Formula & Symmetry & Case & Theory & Remark & Surface ionization energy [eV] & experiment \\
\hline
Ga3AlSb4 & P-43m & (100) surface, ending in half a plane of Ga over 2 Sb, from the bulk band edges & HSE06 hybrid DFT & - & 4.67 & - \\
barium magnesium fluoride & No. 63 & (010) surface, 14.4 Å thick & r2SCAN-L & - & 8.13 & - \\
B8 Ba24 Ir1 O24 P7 & No. 8 & (010) surface & r2SCAN meta-GGA & - & 2.60 & - \\
aluminum antimonide & No. 136 & (101) surface, 11.3 Å thick & r2SCAN+D3(BJ) & - & 5.13 & AlSb (F-43m): surface ionisation energy = 5.2 eV \\
Mg1 O2 Zn1 & No. 59 & (100) surface, 4.5 Å thick & HSE06 hybrid DFT & - & 5.19 & - \\
La2CrO6 & C2/c & (001) surface, 8.0 Å film & HSE06 hybrid DFT & - & 6.00 & - \\
Ge2PtS2Te2 & C2/m & sheet, 2 layers & BEEF-vdW & - & 5.94 & - \\
FeIn(BO3)2 & R-3 & (2-1-16) surface, ending in O over B, O, O, O, FeIn and O, from the bulk band edges & r2SCAN+U & - & 7.05 & - \\
B2 Cu1 O16 S4 & No. 2 & (-111) surface, top layer 2 O, then B, from the bulk band edges & HSE06 hybrid DFT & - & 9.68 & - \\
Hg1 Mg2 Se4 Zn1 & No. 121 & (102) surface, top layer Hg1 Mg2 Se4 Zn1, then Hg1 Mg2 Se4 Zn1, from the bulk band edges & r2SCAN+rVV10 & - & 6.19 & - \\
Cl1 La1 Se1 & No. 62 & (001) surface, top layer Se, then La, from the bulk band edges & r2SCAN+rVV10 & - & 5.37 & - \\
scheelite calcium tungsten oxide & - & (001) surface, top layer 2 O, then CaW, from the bulk band edges & HSE06 hybrid DFT & - & 8.68 & - \\
C$_{4}$H$_{20}$MnN$_{4}$O$_{18}$V$_{6}$ & No. 2 & (010) surface, top layer O, then H and OH$_{2}$, from the bulk band edges & r2SCAN+U+rVV10 & - & 6.21 & - \\
C$_{4}$H$_{6}$MnO$_{6}$ & No. 19 & (001) surface, top layer H (out of H$_{3}$O$_{2}$), then H$_{2}$O$_{2}$ (out of H$_{3}$O$_{2}$) and MnO, from the bulk band edges & HSE06 hybrid DFT & - & 6.21 & - \\
calcium dihydrogen arsenate & No. 2 & (010) surface, top layer half a layer of H, then H and O, from the bulk band edges & HSE06 hybrid DFT & - & 8.88 & - \\
TiSn2O4 & P42/mbc & (110) surface & r2SCAN+U & - & 4.95 & - \\
SrV3O7 & Pnma & (110) surface, ending in O over V, from the bulk band edges & r2SCAN+U & - & 5.50 & - \\
Ca3 Cl3 N1 & No. 11 & (001) surface & r2SCAN meta-GGA & - & 5.37 & - \\
Cu2 Mg1 O3 & No. 59 & (001) surface, top layer Mg, then O and 2 Cu, from the bulk band edges & HSE06 hybrid DFT & - & 4.62 & - \\
Ca2 O2 Sb2 Se3 & No. 12 & (001) surface, top layer half a layer of Se, then Sb, from the bulk band edges & r2SCAN meta-GGA & - & 4.58 & - \\
O6 Sc1 Y3 & No. 206 & (110) surface, top layer YO$_{3}$, then 2 Y, from the bulk band edges & HSE06 hybrid DFT & - & 5.50 & - \\
half-Heusler TiPtSn & - & (111) surface, top layer Ti, then Pt, from the bulk band edges & r2SCAN meta-GGA & - & 3.93 & - \\
Br6 Dy1 Li1 Rb2 & No. 225 & (110) surface, top layer half a layer of Br, then Rb$_{2}$LiDyBr$_{2}$, from the bulk band edges & r2SCAN+rVV10 & 4f levels left out & 7.29 & - \\
Ba1 Co1 N2 Sr1 & No. 12 & (100) surface & r2SCAN meta-GGA & - & 1.94 & - \\